Simulation summary

- SrCa3O4 [Cmmm, #65]: r2SCAN meta-GGA net magnetization 0.00 μB per atom
- Sr4BaO5 [I4/mmm, #139]: MACE-MPA-0 (machine-learned potential) ΔHf -2.78 eV/atom
- HoNi4In [Cmmm], (010) surface: RPBE N adsorption energy (RPBE) -0.09 eV
- La2Rh3AgSn4 [P-4m2]: r2SCAN meta-GGA number of 5d electrons per lanthanum atom in filled states 2.1, normalized first moment of the occupied La 5d projected density of states about EF -2.16 eV, number of 4f electrons per lanthanum atom in filled states 0.2, normalized first moment of the occupied La 4f projected density of states about EF -1.54 eV, number of 4d electrons per rhodium atom in filled states 8.5, normalized first moment of the occupied Rh 4d projected density of states about EF -2.23 eV
- antiperovskite Sm3TlC: r2SCAN meta-GGA (remark: 4f levels left out) theoretical band gap Eg 0.00 eV
- Hf2Pd2InSb [I-42d, #122], (1 0 0) face, top layer half a plane of Pd, then Hf2InSb, from the bulk band edges: HSE06 hybrid DFT VBM depth below vacuum 4.30 eV
- Ra2InRuO6 [Fm-3m, #225]: r2SCAN meta-GGA convex hull distance ΔE_hull 0.0 meV atom⁻¹, atomization energy per atom 4.99 eV/atom, calculated density 8.83 g/cm3, formation energy with SOC -2.125 eV/atom
- palladium sulfite [C2/m, #12]: r2SCAN+rVV10 in-plane effective electron mass m*e,∥ 0.90 m_e, electron density-of-states effective mass 1.8 m_e, Nc at 300 K 6.3e+19 cm^-3, energy separation to the next conduction band 1.03 eV, effective mass (holes) 2.2 m_e, in-plane hole mass 1.5 m_e
- AgNiF3 [Cmcm, #63]: r2SCAN+U convex hull distance ΔE_hull 7 meV atom⁻¹, calculated density 6.15 g/cm3
- 2H-silicon: r2SCAN meta-GGA vibrational contribution to the free energy at 50 K 62 meV atom⁻¹, vibrational contribution to the free energy at 100 K 61 meV atom⁻¹, vibrational contribution to the free energy at 200 K 53 meV atom⁻¹, vibrational contribution to the free energy at 298 K 38 meV atom⁻¹, vibrational contribution to the free energy at 600 K -47 meV atom⁻¹, vibrational contribution to the free energy at 1000 K -216 meV atom⁻¹
- monoclinic CuO [C2/c]: HSE06 hybrid DFT ΔHf -0.71 eV/atom [experiment: formation enthalpy -156.06 kJ/mol, or -0.80873 eV/atom (298 K)]
- C20H40CuN6O8 [P-1, #2]: r2SCAN+rVV10 conduction-band effective mass 24.00 m_e
- InSnSb [P3m1, #156]: rev-vdW-DF2 C13 28.44 GPa, C33 46.22 GPa, C44 27.16 GPa, polycrystalline Poisson's ratio ν (Hill average) 0.259, polycrystalline longitudinal elastic wave velocity vl 3.022 km s⁻¹, transverse acoustic velocity vT in polycrystalline form 1.723 km s⁻¹
- substitutional Al on the Si site at the C54-TiSi2(311)/Si(111) interface, impurity sheet density 1.3×10¹⁴ cm⁻²: r2SCAN meta-GGA (remark: the contact is strongly strained; an idealized interface; this method failed its lab check) relative energy of a dopant substituting for Si in bulk C54 TiSi2 (main interface site = 0) 0.53 eV
- B5P2AsSb2 [R3m]: HSE06 hybrid DFT (remark: doubtful: it includes the strain energy of another functional's geometry) ΔHf 0.05 eV/atom
- V2Se [C2/m]: r2SCAN meta-GGA calculated density 6.29 g/cm3
- KRuH2Cl8 [P-1, #2]: r2SCAN+rVV10 number of 3p electrons per chlorine atom in filled states 5.3, barycentre of the filled part of the Cl 3p band referenced to the valence band edge Ev -1.71 eV
- GeSiO4 [Fdd2]: HSE06+BSE EB of the lowest-lying direct exciton 1.294 eV, n at 589 nm including e–h interaction 1.618
- CsAlSiO4 [Pna21, #33]: r2SCAN meta-GGA percentage lattice strain Δa/a at 1% volume dilatation 0.74, percentage b-axis strain at 1% volumetric strain 0.13, linear strain along c (%) per 1% increase in volume 0.13
- MgCoMn3O8 [C2/m, #12]: r2SCAN+U net magnetization 0.62 μB per atom
- In2SnTe4 [I-4, #82]: HSE06 hybrid DFT theoretical minimum direct band gap 1.19 eV, theoretical band gap with SOC 0.67 eV, theoretical direct band gap with SOC 1.11 eV
- Na3Li3As2 [P21/m, #11]: r2SCAN meta-GGA calculated density 2.46 g/cm3, E_hull (compound itself excluded from the hull) 17 meV atom⁻¹, atomization energy per atom 2.39 eV/atom
- Tl3Mn2PuSe6 [C2/m]: r2SCAN+rVV10 orbital-resolved DOS at EF for Tl 6s (eV⁻¹ per Tl atom) 0.055, orbital-resolved DOS at EF for Tl 6p (eV⁻¹ per Tl atom) 0.052, orbital-resolved DOS at EF for Mn 3d (eV⁻¹ per Mn atom) 0.29, orbital-resolved DOS at EF for Pu 6d (eV⁻¹ per Pu atom) 0.082, orbital-resolved DOS at EF for Pu 5f (eV⁻¹ per Pu atom) 0.90, orbital-resolved DOS at EF for Se 4p (eV⁻¹ per Se atom) 0.33
- Pb4SSeTe2 [Fmmm, #69]: GFN1-xTB (tight binding) volume 27.2 A^3/atom
- Ca2Ni3CuSn4 [P-4m2, #115]: r2SCAN meta-GGA mean atoms-in-molecules (AIM) charge on Ca 1.42 e, mean atoms-in-molecules (AIM) charge on Ni -0.62 e, mean atoms-in-molecules (AIM) charge on Cu -0.36 e, mean atoms-in-molecules (AIM) charge on Sn -0.15 e
- C40 vanadium disilicide [P6222, #180], +1.5% shear deformation between [11-20] and [1-100]: r2SCAN meta-GGA (remark: without LO-TO splitting) highest Γ-point phonon frequency 429 cm-1
- A-lanthanum oxide, oxygen-fluorine pair (O_i–F_O): HSE06 hybrid DFT (remark: the host may rearrange around F_O–O_i(+1)) total magnetisation (charge state +1) 0 μ_B
- C14H22CoN4O10 [P-1, #2]: r2SCAN+rVV10 C45 -2.3 GPa, C46 -2.6 GPa, C56 2.0 GPa
- N3Cl [Cmc21], at 2 GPa: HSE06+D3 theoretical band gap Eg 3.68 eV
- Ba2Sr2Se3Te [I4/mmm, #139], at a pressure of 4 GPa: TM conduction-band effective mass 0.36 m_e
- YbMo2Al4 [I4/mmm, #139]: r2SCAN meta-GGA (remark: metallic, and in good metals electrons carry most of the heat) Pugh ratio (K/G) 1.51, longitudinal elastic wave velocity (vl) 6.18 km s⁻¹, speed of sound (transverse waves) 3.66 km s⁻¹, mean sound speed 4.06 km s⁻¹, Debye temperature TD 469 K, theoretical minimum κL 1.1 W/mK
- K2HfH6 [P-62m], +1.5% biaxial strain in the (0001) plane: BLYP volume 13.6 A^3/atom